DFT results

crystal; symmetry; system; method; remark; result
triclinic C10H7NS; P-1, #2; -; r2SCAN+rVV10; -; "elastic constant (C44) 6.3 GPa; elastic constant (C55) 5.6 GPa; elastic constant (C66) 5.0 GPa; elastic constant (C14) 0.4 GPa; elastic constant (C15) 0.0 GPa; elastic constant (C16) -1.1 GPa"
Rb4SrI6; R-3c; (11-20) surface; r2SCAN+rVV10; -; surface energy 0.17 J/m2
monoclinic IrNbSe4; Cm, #8; -; r2SCAN+rVV10 and r2SCAN; -; "elastic constant (C11) 40.1 GPa; elastic constant (C12) 22.7 GPa; elastic constant (C13) 28.5 GPa; elastic constant (C22) 158 GPa; elastic constant (C23) 38.9 GPa; elastic constant (C33) 136 GPa"
monoclinic Ag2Ga2PoSe3; C2, #5; Cl_Se center (site 1 of 2), 1 in 12; r²SCAN; -; "lattice constant a 13.04 Å; lattice constant b 6.031 Å; lattice constant c 6.268 Å; mean distance from the doped site to its 4 nearest neighbours 2.805 Å; change in volume per atom 1.654 %"
trigonal As3Hf2Ti; P-3m1, #164; -; r²SCAN; -; "states at the Fermi level per eV per atom of its element (Hf 5d) 0.54; states at the Fermi level per eV per atom of its element (Ti 3d) 1.03; states at the Fermi level per eV per atom of its element (As 4s) 0.008; states at the Fermi level per eV per atom of its element (As 4p) 0.096"
tetragonal PPd5Tl; P4/mmm, #123; -; PBEsol + spin-orbit coupling; -; "resistivity at 300 K (a) 16 μΩ cm; resistivity at 300 K (c) 9.2 μΩ cm"
triclinic CaO5Si2; -; Si_i center; HSE06; further charges may be stable; "transition level above valence band (+4/+2) 3.15 eV; transition level below conduction band (+4/+2) 3.79 eV; transition level above valence band (+2/+1) 4.03 eV; transition level below conduction band (+2/+1) 2.91 eV; transition level above valence band (+1/0) 4.26 eV; transition level below conduction band (+1/0) 2.67 eV"
monoclinic AsRbS4Si; P21/m, #11; -; r2SCAN+rVV10; -; mean electron mass 0.61 m_e
cubic CsRbS; F-43m, #216; -; LDA; -; lowest optical phonon at the zone centre (negative if imaginary) 78.41 cm⁻¹
triclinic C6H18Cl4N2Pd; P-1, #2; -; r2SCAN+rVV10; -; "hole mass (at 3° from [1−10]) 0.84 m_e; hole mass (at 5° from [110]) 3.1 m_e"
Tl5YTe4; C2/m; -; r2SCAN+rVV10; -; volume 34.4 Å³/atom
monoclinic Ba2H2O4; C2/m, #12; -; r²SCAN; -; volume 15.4 Å³/atom
rhombohedral Cs3F6Ga; R-3, #148; (11-20) surface plane, 10.1 Å film; LDA; doubtful: the cells may differ in a second way, such as a distortion that only some of them made, so their differences needn't come from the stated change; surface ionization energy 7.25 eV
orthorhombic CaCuS3Y; Cmcm, #63; (001) surface plane, terminated by half a plane of CaCuS over S; r²SCAN; -; surface energy 0.64 J/m2
trigonal IrLiSe2; P-3m1, #164; -; r2SCAN+D3(BJ)-ATM; doubtful; "mean electronic relative permittivity 12.81; long-wavelength refractive index (mean over directions) 3.579"
lithium niobite (LiNbO2); -; Re_Li center, 1 in 8; HSE06; -; "theoretical widest gap near the Fermi level 1.296 eV; theoretical gap between filled and empty levels 1.296 eV"